DFT results

tetragonal Sc3ZrPt2 (P4/mmm) by GGA-PBEsol → volume of the conventional unit cell 113.7 Å³, number of atoms in the cell 6
CrPt9Al2 (P4/mmm) by r²SCAN → volume of the conventional unit cell 177.1 Å³, number of formula units Z 1
tetragonal K2SnGeCl6 (P4/mmm) by PET-OMAD-S (machine-learned potential) → volume of the conventional unit cell 302.2 Å³, number of formula units Z 1
orthorhombic copper metagermanate by r²SCAN+rVV10 → volume of the conventional unit cell 116.9 Å³, number of formula units Z 2
cubic MoAl2 (Fm-3m) by DFT-LDA (remark: doubtful) → volume of the conventional unit cell (12 atoms) 214.2 Å³, volume per atom 17.85 Å³
tetragonal AgSn4Sb5 (I4/mmm) by r²SCAN → volume of the conventional unit cell (20 atoms) 556.9 Å³, volume per atom 27.85 Å³
monoclinic YbSnBr4 (P2/m) by r²SCAN+rVV10 → volume of the conventional unit cell 195.8 Å³, number of atoms in the cell 6, volume per atom 32.64 Å³
hexagonal W4B7N7S8 (P-6) by r²SCAN → volume of the conventional unit cell 379.9 Å³, number of formula units Z 1
triclinic Mn3As2O8 (P-1) by GGA-PBEsol (remark: not the ground state) → volume of the conventional unit cell (Z = 1) 166.2 Å³
GaS2 (P-1) by r²SCAN+rVV10 → volume of the conventional unit cell 133.3 Å³, number of formula units Z 2, volume per atom 22.21 Å³
Cs2Au2Se3S (Amm2) by GGA-PBEsol → volume of the conventional unit cell (16 atoms) 490.1 Å³
BaPbTi2O6 (Fm-3m) by PET-OMat-S+D3(BJ) (machine-learned potential) → volume of the conventional unit cell 502.7 Å³, number of formula units Z 4
trigonal CdSb2 (P-3m1) by GGA-PBEsol → volume of the conventional unit cell (3 atoms) 81.33 Å³
B4P3N (P-43m) by SevenNet-l3i5 (machine-learned potential) → volume of the conventional unit cell (Z = 1) 81.41 Å³
tetragonal HfAg (P4/nmm) by r²SCAN → volume of the conventional unit cell 77.24 Å³, number of atoms in the cell 4
orthorhombic TaV2Si6 (C222) by SG4 → volume of the conventional unit cell (Z = 2) 236.3 Å³
Sr2NbRuO6 (P4/mcc) by SevenNet-0 (machine-learned potential) → volume of the conventional unit cell 260.9 Å³, number of formula units Z 2
orthorhombic PdHf2O6 (Pca21) by r²SCAN → volume of the conventional unit cell 802.1 Å³, number of formula units Z 8
monoclinic Hf2RuSi2 (C2/m) by r²SCAN → volume of the conventional unit cell 328.8 Å³, number of atoms in the cell 20, volume per atom 16.44 Å³
rhombohedral AlB4As5 (R3m) by GGA-PBEsol → volume of the conventional unit cell (hexagonal axes, 30 atoms) 454.7 Å³, volume per atom 15.16 Å³
orthorhombic AgZn2BO4 (Pmn21) by r²SCAN → volume of the conventional unit cell (Z = 2) 167.8 Å³
tetragonal Ru5Au (P4/mmm) by GGA-PBEsol → volume of the conventional unit cell (Z = 1) 83.86 Å³, volume per atom 13.98 Å³
tetragonal RbSrBi (P4/nmm) by HSE → volume of the conventional unit cell 289.9 Å³, number of formula units Z 2
tetragonal Hf2FePdP2 (P-4m2) by HSE → volume of the conventional unit cell 97.04 Å³, number of atoms in the cell 6
FeBSe3 (R-3) by r²SCAN+rVV10 → volume of the conventional unit cell (hexagonal axes) 546.9 Å³, number of atoms in the cell 30, volume per atom 18.23 Å³
hexagonal LaFe2Si (P63/mmc) by HSE (remark: doubtful: the cell isn't fully relaxed) → volume of the conventional unit cell (Z = 2) 161.1 Å³
trigonal PbSnZn2Te4 (P3m1) by DFT-LDA → volume of the conventional unit cell (8 atoms) 265.4 Å³
monoclinic Tb2Fe3Al (P21) by r²SCAN → volume of the conventional unit cell 423.4 Å³, number of formula units Z 4
rhombohedral Ag6RhCl12 (R-3) by r²SCAN+rVV10 → volume of the conventional unit cell (hexagonal axes, 57 atoms) 1270 Å³
ZrPd5As (P4/mmm) by r²SCAN+rVV10 → volume of the conventional unit cell 113.6 Å³, number of formula units Z 1
orthorhombic RhGe2 (Cmce) by r²SCAN → volume of the conventional unit cell 390.5 Å³, number of formula units Z 8
cubic perovskite GeTiO3 by r²SCAN → volume of the conventional unit cell 57.40 Å³, number of formula units Z 1, volume per atom 11.48 Å³